palladium cadmium antimonide Pd₆CdSb in P4/mmm, in the unit cell of Pd₆InSb; GGA-PBEsol; density of states within about 0.2 eV of the Fermi energy 0.688 states/eV per atom
CaLaS2 in P4/mmm; r²SCAN; density of states within about 0.2 eV of the Fermi energy 0.307 states/eV per atom; mean Fermi speed 7.499 10⁵ m/s; orientationally averaged unscreened plasma frequency 4.436 eV; ωp (basal plane) 4.552 eV; ωp ∥ c 4.195 eV; orientation-averaged ρλ product 19.42 10⁻¹⁶ Ω m²
Hf6MoAl in I4/mmm, (100) surface, 11.3 Å film; N12; density of states within about 0.2 eV of the Fermi energy 0.966 states/eV per atom
RbKCo4Te4 in C2/m, spins alternating (110) planes; GGA-PBEsol; density of states within about 0.2 eV of the Fermi energy 1.044 states/eV per atom; largest on-site spin moment 0.000 μB; ΔE vs. the FM-initialized calculation 9.30 meV per Co atom
Si₄GeSn₃ in P2, under uniaxial strain of +2.4% in the [001] direction, other dimensions fixed; SOGGA; density of states within about 0.2 eV of the Fermi energy 0.049 states/eV per atom; ΔE vs. the undeformed cell 4.408 meV atom⁻¹; longitudinal stress in uniaxial tension (+) or compression (−) 2.432 GPa
hafnium niobium carbide HfNbC₂ in R3̄m, +3% biaxial strain parallel to (112̄0); r²SCAN (remark: doubtful: the average over energy may be far from the value at the Fermi level itself, and can even change the other way); density of states within about 0.2 eV of the Fermi energy 0.325 states/eV per atom
K-Hg-Bi compound KHg₄Bi₃ in P4/mmm; OFR2; density of states within about 0.2 eV of the Fermi energy 0.389 states/eV per atom
Hf-Sc-Ta compound HfScTa₄ in F4̄3m; BEEF-vdW; density of states within about 0.2 eV of the Fermi energy 2.370 states/eV per atom
MoCr, (010) film, about 11 Å thick ({110} on the underlying cubic axes), with Ta for the outermost Cr; SOGGA; density of states within about 0.2 eV of the Fermi energy 0.853 states/eV per atom
Sc-Pt-Ga compound ScPt₂Ga in P4/mmm; optB88-vdW; density of states within about 0.2 eV of the Fermi energy 0.408 states/eV per atom; mean Fermi speed 6.036 10⁵ m/s
Y2CoMnCSi2 in Cm, -3% uniaxial strain along [001], other dimensions held; GGA-PBEsol; density of states within about 0.2 eV of the Fermi energy 0.422 states/eV per atom; ΔE vs. the undeformed cell 9.944 meV atom⁻¹; longitudinal stress in uniaxial tension (+) or compression (−) -7.362 GPa
Ca-Pd-Au compound Ca₃Pd₂Au, (110) film, approx. thickness 7 Å, Cu instead of the outermost Au; GGA-PBEsol; density of states within about 0.2 eV of the Fermi energy 0.339 states/eV per atom
Ti-Ga-Al compound Ti₃GaAl₂ in C2/m, (100)-oriented surface, d_slab = 16.9 Å; r²SCAN; density of states within about 0.2 eV of the Fermi energy 0.924 states/eV per atom
iron in Fm3̄m, sheared by +3.6% between the [001] and [110] axes; r2SCAN-L; density of states within about 0.2 eV of the Fermi energy 1.195 states/eV per atom; mean Fermi speed 4.120 10⁵ m/s; degree of spin polarisation around EF 20.17 %; largest on-site spin moment 1.041 μB; ΔE vs. the undeformed cell 21.85 meV atom⁻¹; shearing stress 8.096 GPa [experimental value: unstrained Fe (γ (fcc)): ordered moment 0.7 μB (for Fe, precipitates in fcc copper, 1.5-4.6 K, neutron diffraction)]
gadolinium aluminum silicide GdAl₂Si₂ in P3̄m1, (112̄0)-oriented surface, d_slab = 4.2 Å; GGA-PBEsol; density of states within about 0.2 eV of the Fermi energy 0.511 states/eV per atom; degree of spin polarisation around EF -16.97 %; largest on-site spin moment 6.961 μB
barium strontium cobalt carbide BaSrCo₄C₄ in I422; r2SCAN+rVV10; density of states within about 0.2 eV of the Fermi energy 0.495 states/eV per atom
Mo-Nb-Ru-Cu compound MoNbRuCu in P2/m; GGA-PBEsol; density of states within about 0.2 eV of the Fermi energy 0.711 states/eV per atom; mean Fermi speed 4.545 10⁵ m/s; arithmetic mean of the Voigt and Reuss shear moduli 84.93 GPa; E_VRH 228.1 GPa; orientationally averaged unscreened plasma frequency 6.072 eV; orientation-averaged ρλ product 7.745 10⁻¹⁶ Ω m²
calcium cadmium antimonide Ca₃Cd₂Sb₄ in C2/m; HISS; density of states within about 0.2 eV of the Fermi energy 0.059 states/eV per atom
scandium ruthenium boride ScRu₃B₂ in P6/mmm, in the unit cell of LuRu₃B₂; HSE; density of states within about 0.2 eV of the Fermi energy 0.509 states/eV per atom
titanium cobalt germanide TiCo₅Ge₄ in P4/mmm; GGA-PBEsol; density of states within about 0.2 eV of the Fermi energy 0.844 states/eV per atom; degree of spin polarisation around EF -28.64 %; largest on-site spin moment 0.723 μB
Mg2YNi2 in I4/mmm; r²SCAN; density of states within about 0.2 eV of the Fermi energy 0.611 states/eV per atom
MoSn₂S₂Se₄ in P3m1, at 1.5 GPa; DFT-LDA; density of states within about 0.2 eV of the Fermi energy 0.208 states/eV per atom
Y-Ru-Cu compound Y₄RuCu₃ in P4/mmm, (110)-oriented surface, d_slab = 4.8 Å; DFT-LDA; density of states within about 0.2 eV of the Fermi energy 0.817 states/eV per atom
SnGe₃Pb₆ in Imm2; r²SCAN; density of states within about 0.2 eV of the Fermi energy 0.191 states/eV per atom